DFT results

[r2SCAN] Co3GeSi2 [P212121]: unit cell volume (24 atoms) = 264.0 Å³
[WC] AuIn2 [Fm-3m]: unit cell volume = 284.9 Å³, number of atoms in the cell = 12, volume per atom = 23.74 Å³
[PW91] wurtzite aluminum arsenide [P63mc]: unit cell volume (Z = 2) = 93.98 Å³
[r2SCAN] Ta2Nb3In [P4/mmm]: unit cell volume = 111.3 Å³, number of atoms in the cell = 6, volume per atom = 18.55 Å³
[HSE06] InWO4 [C2/m]: unit cell volume = 284.9 Å³, number of formula units Z = 4
[LDA] LaAgCuZn3 [P-6m2]: unit cell volume = 102.8 Å³, number of atoms in the cell = 6
[PET-OMat-S (machine-learned potential)] MoAs [Cmcm]: unit cell volume = 133.9 Å³, number of formula units Z = 4
[PBEsol] V2MoFe [Fm-3m]: unit cell volume = 201.9 Å³, number of atoms in the cell = 16
[rVV10] silver tungsten sulfide [I-42m]: unit cell volume = 345.8 Å³, number of formula units Z = 2
[SevenNet-l3i5 (machine-learned potential)] In2Ga3AsSb4 [Imm2]: unit cell volume = 620.3 Å³, number of atoms in the cell = 20
[r2SCAN+rVV10] Ni2InSn3 [P42/mcm]: unit cell volume (12 atoms) = 234.4 Å³
[r2SCAN+rVV10] Bi8MoSb3S16Br4 [P-1]: unit cell volume = 775.0 Å³, number of formula units Z = 1, volume per atom = 24.22 Å³
[MACE-MPA-0 (machine-learned potential)] hafnium germanate [Cmmm]: unit cell volume = 134.3 Å³, number of atoms in the cell = 12
[PBEsol] Ta3Si5C8 [P3m1]: unit cell volume = 187.9 Å³, number of atoms in the cell = 16
[r2SCAN+rVV10] c-boron phosphide: unit cell volume (8 atoms) = 93.04 Å³, volume per atom = 11.63 Å³
[PBEsol] CsLiPtF6 [P312]: unit cell volume = 160.3 Å³, number of formula units Z = 1
[r2SCAN+rVV10] K4HfS4 [P42/nmc]: unit cell volume = 549.4 Å³, number of formula units Z = 2
[PET-OMat-S (machine-learned potential)] Pd3Zn3SnGe [Pm]: unit cell volume (Z = 1) = 128.9 Å³
[PBEsol] SnAu3 [I4/mmm]: unit cell volume (8 atoms) = 147.7 Å³
[HSE06] CdRh4Zn2Ge [P4/mmm]: unit cell volume = 112.8 Å³, number of formula units Z = 1
[HISS+SOC] BaAg2GeS4 [I222] (remark: doubtful): unit cell volume = 379.3 Å³, number of formula units Z = 2, volume per atom = 23.71 Å³
[SevenNet-l3i5 (machine-learned potential)] Fe2Ni [C2/m]: unit cell volume (6 atoms) = 70.40 Å³
[TPSS] AuGaTeSe [P4mm]: unit cell volume = 180.8 Å³, number of formula units Z = 2, volume per atom = 22.60 Å³
[PBEsol] L12 trinickel aluminide: unit cell volume (4 atoms) = 43.75 Å³